{"formula": "tetragonal TaV2W3", "sg": "P4/mmm", "xc": "r²SCAN", "width of the hyperbolic region [eV]": 0.00, "⟨ε_2^inter⟩ (800–2500 nm)": 26}
{"formula": "tetragonal CaCuAgGa2", "sg": "I-4m2", "xc": "r²SCAN", "width of the hyperbolic region [eV]": 0.00, "⟨ε_2^inter⟩ (800–2500 nm)": 22}
{"formula": "orthorhombic Sr2Rh5Zn5", "sg": "Pmmm", "xc": "r²SCAN", "width of the hyperbolic region [eV]": 0.00, "⟨ε_2^inter⟩ (800–2500 nm)": 42}
{"formula": "Pt2NbGe", "sg": "Pmma", "xc": "r²SCAN", "width of the hyperbolic region [eV]": 0.00, "⟨ε_2^inter⟩ (800–2500 nm)": 43}
{"formula": "monoclinic Sr2Pd2Al3", "sg": "C2/m", "xc": "r²SCAN", "width of the hyperbolic region [eV]": 0.00, "⟨ε_2^inter⟩ (800–2500 nm)": 29}
{"formula": "orthorhombic YMgO", "sg": "Cmce", "xc": "r²SCAN", "width of the hyperbolic region [eV]": 1.29, "⟨ε_2^inter⟩ (800–2500 nm)": 43}
{"formula": "tetragonal Mg2Rh2Ga", "sg": "P4/mbm", "xc": "r²SCAN", "width of the hyperbolic region [eV]": 0.37, "⟨ε_2^inter⟩ (800–2500 nm)": 12}
{"formula": "monoclinic MgZr2Zn", "sg": "Cm", "xc": "r²SCAN", "width of the hyperbolic region [eV]": 0.00, "⟨ε_2^inter⟩ (800–2500 nm)": 40}
{"formula": "rhombohedral SrMgRhCu", "sg": "R3m", "xc": "r²SCAN", "width of the hyperbolic region [eV]": 0.00, "⟨ε_2^inter⟩ (800–2500 nm)": 18}
{"formula": "tetragonal Ba2MgAg4Ga3", "sg": "P-4m2", "xc": "r²SCAN", "width of the hyperbolic region [eV]": 0.00, "⟨ε_2^inter⟩ (800–2500 nm)": 38}
{"formula": "tetragonal Ti2NbSi", "sg": "P4/mmm", "xc": "r²SCAN", "width of the hyperbolic region [eV]": 0.00, "⟨ε_2^inter⟩ (800–2500 nm)": 39}
{"formula": "orthorhombic CaIrSb", "sg": "Pnma", "xc": "r²SCAN", "width of the hyperbolic region [eV]": 0.00, "⟨ε_2^inter⟩ (800–2500 nm)": 29}